cubic HfO2 (111) on a 1L HfS2 substrate / r2SCAN+rVV10 (remark: it rests on a soft mode; an idealized interface; this method failed its lab check) / relaxed-ion inverse interface capacitance: 5.1 m²/F / added EOT (electronic + ionic response): 1.8 Å
epitaxial SrTiO3 on a Ge (100) substrate, with 0 added O atoms / r2SCAN+rVV10 (remark: it rests on a soft mode; an idealized interface; not checked against measurements) / relaxed-ion inverse interface capacitance: 8.9 m²/F / added EOT (electronic + ionic response): 3.1 Å